Simulation summary

Hg2Mg2SSeTe2 (space group Pmm2); DFT-LDA; cell volume: 459.6 Å³; number of formula units Z: 2
MnAl (manganese aluminum) (space group Pm-3m); r2SCAN-L; cell volume: 25.14 Å³; number of formula units Z: 1
GeAs2Te4 (space group R-3m); r²SCAN; cell volume (hexagonal axes): 601.2 Å³; number of formula units Z: 3; volume per atom: 28.63 Å³
Zn4SSe3 (space group Cc); MACE-MPA-0+D3(BJ) (machine-learned potential); cell volume (32 atoms): 702.5 Å³; volume per atom: 21.95 Å³